Computed values

Compound; Symmetry; Functional; Result
tetragonal intermetallic TaPd₂Cu; P4/mmm; EAM (force field); unit cell volume (4 atoms) 60.57 Å³
WAlSe2S2; Cmmm; HSE06 hybrid DFT; "unit cell volume 246.5 Å³; number of formula units Z 2"
cristobalite-type boron orthophosphate; I4̄; DFT-LDA; "unit cell volume 123.1 Å³; number of formula units Z 2"
trigonal Sc₃C₂Cl; P3̄m1; r2SCAN meta-GGA; "unit cell volume 90.12 Å³; number of atoms in the cell 6; volume per atom 15.02 Å³"
TaRuCo2; I4/mmm; r2SCAN meta-GGA; "unit cell volume 101.9 Å³; number of atoms in the cell 8"
cubic lithium tungsten fluoride Li₃WF₆; Fm3̄m; DFT (PBEsol); "unit cell volume 489.9 Å³; number of atoms in the cell 40"
BeZnGe2As4; I-4; PET-OMat-S (machine-learned potential); "unit cell volume (Z = 2) 350.1 Å³; volume per atom 21.88 Å³"
triclinic NaLiSc₄Au₂O₈; P1̄; SevenNet-l3i5 (machine-learned potential); "unit cell volume 224.3 Å³; number of atoms in the cell 16; volume per atom 14.02 Å³"